- fcc gold: PBE unit-cell volume 71.48 Å³, number of atoms in the cell 4, volume per atom 17.87 Å³
- Al2 Cu2 Pt1 Rh1 (Fmm2): HSEsol+SOC unit-cell volume (Z = 4) 334.4 Å³